Task: estimate the r2SCAN result for CeY2PuO8 (Pmmm, #47).
Answer: valence-band separation E_v1 − E_v2 within the VBM spin channel 0.04 eV